r2SCAN predicts that Sc5Pt2Sb (space group I4/mcm) has a magnetic moment of 0.00 μB per formula unit.
r²SCAN+U predicts that the titanium vanadium oxide TiV2O6 (space group Cm, No. 8) has a magnetic moment of 0.00 μB per formula unit.
r²SCAN+rVV10 predicts that GaCl2F (space group Ama2, No. 40) has a magnetic moment of 0.00 μB per formula unit.
r2SCAN predicts that intermetallic MgFeIr2 (space group P4/mmm, No. 123) has a magnetic moment of 4.3 μB per formula unit.
r²SCAN+U gives the barium strontium iron oxide BaSrFe4O7 (space group Cc, No. 9) a magnetic moment of 0.00 μB per formula unit.
r2SCAN gives La2MnAgAs2O2 (space group P-4m2, No. 115) a magnetic moment of 4.0 μB per formula unit.
rev-vdW-DF2 predicts that GaOF (space group Pmn21, No. 31) has a magnetic moment of 0.00 μB per formula unit.
r2SCAN gives Ce6MgN8 (space group Fm-3m) a magnetic moment of 0.00 μB per formula unit.
r2SCAN predicts that the cesium barium palladium selenide Cs5BaPd9Se12 (space group Cmme, No. 67) (remark: the magnetic order is undecided) has a magnetic moment of 0.00 μB per formula unit.
r2SCAN gives the zirconium titanium nitride ZrTi2N (space group Cmmm, No. 65) a magnetic moment of 0.00 μB per formula unit.
r2SCAN predicts that intermetallic Ti4Ru3Cu3 (space group Pm, No. 6) has a magnetic moment of 0.11 μB per formula unit.
r2SCAN predicts that intermetallic LiPdPtZn (space group F-43m, No. 216) has a magnetic moment of 0.00 μB per formula unit.
HSE06 predicts that Se2S (space group C2, No. 5) has a magnetic moment of 0.00 μB per formula unit.
HSE06 gives La3In2Ga3O12 (space group Ia-3d) a magnetic moment of 0.00 μB per formula unit.
r2SCAN gives intermetallic Ag6ZnSn (space group Amm2, No. 38) a magnetic moment of 0.00 μB per formula unit.
SCAN predicts that Hf2TiVN4 (space group P2/m) (remark: another spin order may be lower) has a magnetic moment of 1.70 μB per formula unit.
PBEsol+U gives Pb3ZrTiRuO9 (space group Amm2, No. 38) (remark: another spin order may be lower) a magnetic moment of 1.94 μB per formula unit.
revPBE gives Heusler Ru2MnSi (space group Fm-3m) (remark: in its own antiferromagnetic order) a magnetic moment of 0.00 μB per formula unit.
PBE+U gives the copper zinc tin oxide CuZnSn2O6 (space group R3, No. 146) (remark: another spin order may be lower) a magnetic moment of 1.00 μB per formula unit.
r²SCAN+rVV10 predicts that AgSbSe (space group P-3m1) has a magnetic moment of 0.00 μB per formula unit.
r²SCAN+rVV10 predicts that the rubidium gadolinium copper telluride RbGd2CuTe4 (space group Cmcm, No. 63) has a magnetic moment of 0.00 μB per formula unit.
r2SCAN predicts that Hf6Zr2C (space group P21/m) has a magnetic moment of 0.00 μB per formula unit.
PBE gives Co3RuGeSi3 (space group R3, No. 146) (remark: another spin order may be lower) a magnetic moment of 0.97 μB per formula unit.
r2SCAN gives the barium lanthanum iridium oxide Ba3LaIr2O9 (space group P63/mmc, No. 194) a magnetic moment of 0.98 μB per formula unit.